First-principles data

- perovskite KMgF3 (space group Pm-3m): DFT-PBEsol volume of the conventional unit cell (5 atoms) 63.27 Å³, volume per atom 12.65 Å³
- MgLaZn2In (space group I-4m2): PET-MAD-S 1.6 (machine-learned potential) unit cell volume (10 atoms) 219.7 Å³
- CuPd5P2As2 (space group Fmm2): DFT-PBEsol cell volume V 696.3 Å³, number of formula units Z 4
- Zr3VCN (space group Imm2): MACE-MPA-0 (machine-learned potential) conventional cell volume (Z = 2) 184.9 Å³
- BiPdScSe3 (space group P21/m): r2SCAN+rVV10 conventional cell volume (Z = 2) 273.6 Å³
- Ag2HgSnTeS3 (space group P1): DFT-r2SCAN conventional cell volume 214.5 Å³, number of formula units Z 1
- rock-salt aluminum arsenide (space group Fm-3m): GFN1-xTB (tight binding) unit cell volume (Z = 4) 132.4 Å³
- Cd8Se4Te3S (space group R3m): PET-OMAD-S (machine-learned potential) unit cell volume (hexagonal axes) 1434 Å³, number of formula units Z 3
- YRu2P2 (space group Fmmm): DFT-PBEsol unit cell volume 305.0 Å³, number of formula units Z 4, volume per atom 15.25 Å³
- PbCrO4 (space group P21/c): DFT-r2SCAN volume of the unit cell (24 atoms) 352.6 Å³
- Ba2NdSbO6 (space group R-3): r2SCAN+rVV10 unit cell volume (hexagonal axes, 30 atoms) 470.1 Å³
- Sn2Hg2ZnS5 (space group R3m): PET-MAD-S 1.6 (machine-learned potential) unit cell volume (hexagonal axes) 823.5 Å³, number of atoms in the cell 30